r2SCAN+D4 run on LiAuCl₂ [No. 194] finished: crystallographic density Dx = 5.45 g/cm^3, formation energy ΔEcp relative to the most competing phases = 24 meV/atom
WC run on ordered Ga₀.₅Al₀.₅P [No. 115], +2% equibiaxial strain in (001) finished: CBM effective mass = 0.28 m_0
HSE06+TS (on r2SCAN+rVV10's structures) run on SnSO₄ [No. 62], scheme: MBD-FI, parts: layers finished: HSE06 exfoliation energy E_exf with TS dispersion correction = 38.7 meV/Å²
r2SCAN run on RhPt2Al2 [P4/mmm] finished: ΔEf = -0.98 eV/atom
r2SCAN+rVV10 run on Nd₃Cu₃Sb₄ [No. 220] finished: average volume per atom = 22.8 Å^3/atom
PBEsol run on Ni₃In₂Se₂ [No. 166] finished: electrical resistivity of a square nanowire 8 nm wide at 300 K = 53.8 μΩ-cm
revPBE run on MgZnSSe [P3m1], at 3 GPa finished: CBM effective mass = 0.19 m_0
PET-OMat-S+D3(BJ) (machine-learned potential) run on PtS₂ [No. 164], free-standing 2D crystal, thickness of 2 layers finished: cleavage energy = 0.63 J/m2
anisotropic Eliashberg theory in r2SCAN run on NaLaCu₂Sb₂ [No. 187] finished: Tc (anisotropic Eliashberg, r2SCAN) = 0.0 K
PBEsol run on LaPd2Ga2 [I4/mmm] finished: lowest optical phonon frequency at Γ (imaginary shown as negative) = 71.75 cm^-1
PBEsol0 run on HfSiO₄ [No. 3] finished: calculated band gap = 7.13 eV; vs measured: HfSiO4 (amorphous): band gap 6.0 eV
PBE+U run on Ca₂FeNbO₆ [No. 146] finished: average volume per atom = 12.3 Å^3/atom